According to PET-OMAD-S (machine-learned potential), cubic K₄ClF₃ (Pm3̄m) has a cell volume of 180.9 Å³ and a number of formula units Z of 1.
According to DFT-r2SCAN, VIrBe4 (F-43m) has a cell volume (24 atoms) of 230.4 Å³ and a volume per atom of 9.600 Å³.
According to DFT-HSE06, LiMg3GaO5 (C2/m) has a cell volume (40 atoms) of 362.0 Å³.
According to PET-OMat-S (machine-learned potential), tetragonal MgCd₂ZnSe₄ (I4̄) has a cell volume of 439.2 Å³, a number of atoms in the cell of 16 and a volume per atom of 27.45 Å³.
At the DFT-r2SCAN level, tetragonal VCoGe (P4/nmm) shows a cell volume of 85.85 Å³ and a number of formula units Z of 2.
At the PBEsol+U level, orthorhombic FeSbI (Pmn2₁) shows a cell volume (6 atoms) of 129.1 Å³ and a volume per atom of 21.52 Å³.
According to DFT-r2SCAN, Sr6Ga2N (P21/c) has a cell volume of 612.5 Å³ and a number of atoms in the cell of 18.
At the MACE-MPA-0 (machine-learned potential) level, Ir3B2 (Imma) shows a cell volume of 236.5 Å³ and a number of atoms in the cell of 20.
At the rev-vdW-DF2 level, tetragonal Hf₂MoAg (P4/mmm) shows a cell volume (4 atoms) of 74.95 Å³.
According to MACE-MPA-0 (machine-learned potential), Sc3Se2S2 (P-1) has a cell volume of 149.3 Å³, a number of atoms in the cell of 7 and a volume per atom of 21.34 Å³.
According to DFT-r2SCAN, BaGa2AlSi (Imm2) has a cell volume of 219.8 Å³, a number of formula units Z of 2 and a volume per atom of 21.98 Å³.
At the DFT-PBEsol level, C15 LuIr₂ shows a cell volume of 410.2 Å³ and a number of formula units Z of 8.
According to SevenNet-0 (machine-learned potential), FeNi5 (P-62m) has a cell volume (Z = 1) of 65.15 Å³.
According to DFT-PBEsol, tetragonal YAg₂ (I4/mmm) has a cell volume of 122.8 Å³ and a number of atoms in the cell of 6.
According to DFT-HSE06, tetragonal Zr₄FeIr₃ (I4/mmm) has a cell volume of 280.0 Å³, a number of formula units Z of 2 and a volume per atom of 17.50 Å³.
At the DFT-PBEsol level, tetragonal Ir₈Li₃ZnGe₄ (I4/mmm) shows a cell volume of 417.7 Å³ and a number of formula units Z of 2.